compound, space group, functional, formation energy [eV/atom]
LiAg2TlSe2, P-3m1, LDA, -0.4